First-principles data

Within DFT (r2SCAN), YRhMoO₆ (Pna2₁, No. 33) is found to have a ρ_calc of 6.06 g/cc, a decomposition energy ΔE_d (compound minus competing phases) of 17 meV per atom and an E_coh per atom of 5.90 eV per atom.
Within r²SCAN+rVV10, Li₄NpO₅ (I4/m, No. 87) is found to have a ρ_calc of 5.94 g/cc, a decomposition energy ΔE_d (compound minus competing phases) of -45 meV per atom and an E_coh per atom of 5.21 eV per atom.
Ti₂InSnC (R3m, No. 160) was studied in DFT (r2SCAN), where its ρ_calc equals 6.64 g/cc, its E_coh per atom equals 5.13 eV per atom and its electronic density of states at the Fermi level N(E_F) equals 0.398 per eV per atom.
Within r²SCAN+rVV10, CoZnPF (P4/nmm) is found to have a ρ_calc of 4.84 g/cc, a decomposition energy ΔE_d (compound minus competing phases) of 220 meV per atom, an E_coh per atom of 3.81 eV per atom and an electronic density of states at the Fermi level N(E_F) of 0.53 per eV per atom.
NbTiVSi₆ (Fmm2, No. 42) was studied in DFT-PBEsol, where its ρ_calc equals 4.857 g/cc, its average distance from each atom to its closest neighbor equals 2.589 Å, its unit cell dimension a equals 4.516 Å, its b-axis length equals 8.051 Å, its c-axis lattice parameter equals 13.55 Å and its average nearest-neighbor distance at the 14-coordinate Nb site equals 2.806 Å.
CuNiO2 (C2/m) was studied in r²SCAN+U, where its ρ_calc equals 6.65 g/cc and its decomposition energy ΔE_d (compound minus competing phases) equals 31 meV per atom.
TiCr₂Ir₃ (P4/mmm, No. 123) was studied in DFT (r2SCAN), where its ρ_calc equals 14.23 g/cc, its decomposition energy ΔE_d (compound minus competing phases) equals 97 meV per atom, its E_coh per atom equals 5.93 eV per atom and its electronic density of states at the Fermi level N(E_F) equals 0.95 per eV per atom.
CsZr2N3 (P-6m2) was studied in DFT (r2SCAN), where its ρ_calc equals 6.26 g/cc, its decomposition energy ΔE_d (compound minus competing phases) equals 88 meV per atom and its E_coh per atom equals 5.74 eV per atom.
When Ca2GeO4 (Pnma) is measured, the density is 3.53 g/cm³ (γ, olivine type). Within DFT (r2SCAN), Ca₂GeO₄ (dicalcium germanate) (Pnma, No. 62) is found to have a ρ_calc of 3.56 g/cc, a decomposition energy ΔE_d (compound minus competing phases) of -34 meV per atom and an E_coh per atom of 5.58 eV per atom.
MgVO3 (Pnma) was studied in r²SCAN+U, where its ρ_calc equals 4.30 g/cc and its decomposition energy ΔE_d (compound minus competing phases) equals 79 meV per atom.
Within DFT (r2SCAN), Zr₄Mn₄Si₇ (I4/mmm, No. 139) is found to have a ρ_calc of 5.84 g/cc.
Within r²SCAN+rVV10, Y₄Si₃ (I4̄3d, No. 220) is found to have a ρ_calc of 4.33 g/cc, a decomposition energy ΔE_d (compound minus competing phases) of 11 meV per atom, an E_coh per atom of 5.39 eV per atom and an electronic density of states at the Fermi level N(E_F) of 0.07 per eV per atom.